First-principles data

TiSi (P4/mmm, No. 123) by PET-OMAD-S (machine-learned potential) -> cell volume 27.98 Å³, number of atoms in the cell 2
BaSeS (Cccm, No. 66) by r2SCAN+rVV10 -> volume of the unit cell 1099 Å³, number of formula units Z 12, volume per atom 30.53 Å³
KAs4O6Cl (P6/mmm) by vdW-DF3-opt2 -> unit-cell volume (12 atoms) 214.5 Å³
BeMg$_{2}$Zn$_{2}$Te$_{5}$ (R3m, No. 160) by DFT-HSE06 -> unit-cell volume (hexagonal axes) 883.1 Å³, number of formula units Z 3, volume per atom 29.44 Å³